Calculated properties

r2SCAN + spin-orbit coupling gives conduction-band electrons in silver permanganate (P2₁/c) (remark: The undoped crystal's own electrons and holes change the coefficient by 10 μV/K or more up to 10¹⁸ per cm³ at 600 K and up to 10²⁰ at 900 K, and the second set's often at heavier doping and lower temperature too. Those values, of which some even have their sign reversed, hang on the gap, and on giving electrons and holes the same relaxation time. r2SCAN usually makes a gap too narrow. HSE06 gives these bands a gap of 1.41 eV) a highest power factor over relaxation time (300 K) of 12 ×10¹⁰ W/(m K² s), a highest power factor over relaxation time (600 K) of 17 ×10¹⁰ W/(m K² s) and a highest power factor over relaxation time (900 K) of 19 ×10¹⁰ W/(m K² s).
r²SCAN predicts that Ni2AsP (P21/c) has an electrons per atom (filled shells, Ni 3d) of 8.8, a band centre from the Fermi level (filled shells, Ni 3d) of -2.55 eV, an electrons per atom (filled shells, As 4s) of 1.7, a band centre from the Fermi level (filled shells, As 4s) of -11.65 eV, an electrons per atom (filled shells, As 4p) of 3.6 and a band centre from the Fermi level (filled shells, As 4p) of -4.39 eV.